crystal	symmetry	theory	result
monoclinic OsRuP4	#10	PET-MAD-S 1.6 (machine-learned potential)	conventional cell volume 88.37 Å³; number of formula units Z 1; volume per atom 14.73 Å³
triclinic Rh2Pd13	#2	PBEsol	conventional cell volume (Z = 1) 216.0 Å³; volume per atom 14.40 Å³
Si	-	PBEsol	conventional cell volume 160.6 Å³; number of atoms in the cell 8; volume per atom 20.08 Å³
chiolite (Na5Al3F14)	-	revPBE+D3	conventional cell volume 528.9 Å³; number of atoms in the cell 44
Cd2SbBF4	P212121	r²SCAN+rVV10	conventional cell volume 659.8 Å³; number of formula units Z 4
tetragonal Rb5AgPoO2	#123	r²SCAN+rVV10	conventional cell volume 305.3 Å³; number of atoms in the cell 9; volume per atom 33.92 Å³
hexagonal La5CoPb3	#193	r2SCAN	conventional cell volume 579.4 Å³; number of formula units Z 2
monoclinic Pb2CdS2Se	#5	PET-MAD-S 1.6 (machine-learned potential)	conventional cell volume 609.2 Å³; number of formula units Z 4